Simulation summary

rev-vdW-DF2 run on Al2Ge4O11 (P-1, No. 2) finished: unit cell volume (Z = 1) = 235.1 Å³
GGA-PBEsol run on Cu2ZnPbS4 (Pmn21) finished: unit cell volume = 323.2 Å³, number of formula units Z = 2